Computed values

crystal & functional & remark & result \\
\hline
Sr$_3$P$_2$O$_8$(0001) grown on Si(100) & r2SCAN+rVV10 with HSE06 band edges & - & ΔE$_v$ (film relative to the substrate) -3.23 eV; ΔE$_c$ (film relative to the substrate) 3.19 eV \\
RbSmS$_2$(10-14) grown on BiNbO$_4$(100) & r2SCAN+rVV10 with HSE06 band edges & 4f levels left out & ΔE$_v$ (film relative to the substrate) 1.64 eV \\